Task: estimate the PBEsol result for VSr$_3$LiO$_6$ [R-3c].
Answer: magnetic moment 0.0 μB/atom

Task: estimate the r2SCAN result for MoW$_2$NbTi$_{10}$N$_{14}$ [P1].
Answer: magnetic moment 0.0 μB/atom

Task: estimate the r2SCAN+U+rVV10 result for NiLi$_2$Cl$_5$ [Cmcm].
Answer: magnetic moment 0.0 μB/atom

Q: What does r2SCAN+U+rVV10 give for K3Cu2PuCl9 [C2/m]?
A: The magnetic moment is 0.3 μB/atom.

Task: estimate the r2SCAN result for Zn$_3$CoCa [Cmcm].
Answer: magnetic moment 0.0 μB/atom

Q: What does r2SCAN give for Pd7Se2 [P21/c]?
A: The magnetic moment is 0.0 μB/atom.

Task: estimate the r2SCAN result for Pt$_2$CaBa$_3$O$_9$ [P-3m1].
Answer: magnetic moment 0.1 μB/atom

Task: estimate the r2SCAN+rVV10 result for SnRuSi$_2$As$_5$ [P2$_1$/c].
Answer: magnetic moment 0.0 μB/atom

Q: What does r2SCAN give for Tc$_4$PrSi$_2$ [Cmmm] (remark: 4f moments left out)?
A: The magnetic moment is 0.0 μB/atom.

Task: estimate the r2SCAN result for Cr$_2$BaTe$_4$ [Pmmn] (remark: the magnetic order is undecided).
Answer: magnetic moment 0.0 μB/atom

Q: What does r2SCAN give for PuCrAcO$_6$ [P-31c]?
A: The magnetic moment is 0.6 μB/atom.

Task: estimate the r2SCAN result for half-Heusler PbPtZr.
Answer: magnetic moment 0.0 μB/atom